Computed values

According to r²SCAN, In₂Pt₅Sc (I4/mmm) has a unit cell volume of 267.8 Å³ and a number of atoms in the cell of 16.

According to GGA-PBEsol, Li₃NaO₄ (C2/m) has a unit cell volume (32 atoms) of 303.3 Å³.

At the HSE level, Cd₃MgSTe₃ (Cm) shows a unit cell volume of 513.1 Å³ and a number of formula units Z of 2.

According to r²SCAN, BeCsSe₃Tb (Cmcm) has a unit cell volume (24 atoms) of 709.0 Å³.

According to GGA-PBEsol, RbZnInBr6 (P312) has a unit cell volume of 308.8 Å³ and a number of atoms in the cell of 9.

According to r2SCAN+rVV10, ClF₇Ge₂Sn₂ (C2) has a unit cell volume of 424.1 Å³, a number of atoms in the cell of 24 and a volume per atom of 17.67 Å³.

According to GGA-PBEsol, NbMoTi4Si2C8 (Pm) has a unit cell volume (16 atoms) of 196.2 Å³.

According to LDA, Bi₃N₅ (Imm2) has a unit cell volume of 236.9 Å³ and a number of atoms in the cell of 16.

According to r2SCAN+rVV10, MoTa₅ (P4/mmm) has a unit cell volume of 104.4 Å³ and a number of atoms in the cell of 6.

According to r2SCANh, Ca₂GeHg (I4/mmm) (remark: doubtful) has a unit cell volume of 202.4 Å³, a number of atoms in the cell of 8 and a volume per atom of 25.30 Å³.

At the GGA-PBEsol level, Hg₄PbSe₅ (Imm2) shows a unit cell volume of 611.8 Å³ and a number of atoms in the cell of 20.

According to r2SCAN+rVV10, Al₂Cl₆OSn (P2₁/c) has a unit cell volume (Z = 4) of 1035 Å³ and a volume per atom of 25.87 Å³.

According to GGA-PBEsol, FeIn₄Ru₃Sc₄ (Imm2) has a unit cell volume of 418.7 Å³ and a number of formula units Z of 2.

According to r2SCAN+rVV10, Cl₃K (P2₁) has a unit cell volume (Z = 2) of 219.3 Å³.

At the PET-OMat-S (machine-learned potential) level, HfCoNiSi2 (I-4m2) shows a unit cell volume (10 atoms) of 134.4 Å³ and a volume per atom of 13.44 Å³.

At the PBE+U level, CrO₄S (Pnma) shows a unit cell volume (Z = 4) of 311.5 Å³.

According to LDA, β-O₂Pb (P4₂/mnm) has a unit cell volume (6 atoms) of 82.41 Å³.

According to r²SCAN, Hf₂O₅Pb (C2/m) has a unit cell volume (Z = 4) of 448.3 Å³ and a volume per atom of 14.01 Å³.

According to r2SCAN+U, Ga₂NiO₄ (Imma) has a unit cell volume (Z = 4) of 282.5 Å³.

At the r²SCAN level, MgPb₂Te₆Zn₃ (Pmm2) shows a unit cell volume of 419.7 Å³ and a number of atoms in the cell of 12.

At the r²SCAN level, AlCTi₂ (R3m) shows a unit cell volume (hexagonal axes) of 166.4 Å³ and a number of atoms in the cell of 12.

At the GGA-PBEsol level, BaCs₄O₁₂U₃ (Im3̄) shows a unit cell volume of 717.2 Å³, a number of atoms in the cell of 40 and a volume per atom of 17.93 Å³.

At the r²SCAN level, Cu2HgSiS4 (I-42m) shows a unit cell volume of 307.3 Å³, a number of formula units Z of 2 and a volume per atom of 19.21 Å³.

According to r²SCAN, HfSi₂Zr₂ (P4/mbm) has a unit cell volume of 184.8 Å³ and a number of atoms in the cell of 10.

At the GGA-PBEsol level, 51R-SiC (R3m) shows a unit cell volume (hexagonal axes) of 1056 Å³ and a number of atoms in the cell of 102.

At the r²SCAN level, Ga₄V₅ (I4/mmm) shows a unit cell volume (Z = 2) of 251.7 Å³.

According to PBEsol+U, O₃SrTi (Amm2) (remark: doubtful) has a unit cell volume (10 atoms) of 118.8 Å³.

At the r²SCAN level, Na3MoO4Cl (P4/nmm) shows a unit cell volume (Z = 2) of 294.8 Å³.

At the GGA-PBEsol level, Li₃Zn (Fm3̄m) shows a unit cell volume of 253.7 Å³ and a number of formula units Z of 4.

At the PET-OMat-S (machine-learned potential) level, Cd₂Nb (Fddd) shows a unit cell volume of 1059 Å³, a number of formula units Z of 16 and a volume per atom of 22.06 Å³.

At the r²SCAN level, GeHfSiTi (Pm) shows a unit cell volume (8 atoms) of 131.4 Å³.

At the GGA-PBEsol level, Al₂O₆PbZr (I4̄2m) shows a unit cell volume (Z = 2) of 206.4 Å³.